Task: estimate the HSE12 result for tetragonal CoHfNiSi₂ (I4̄m2) (remark: without LO-TO splitting).
Answer: highest optical phonon frequency at Γ 504 1/cm

Task: estimate the r²SCANh result for orthorhombic GaNd₃O₆ (Cmc2₁) (remark: without LO-TO splitting).
Answer: highest optical phonon frequency at Γ 664 1/cm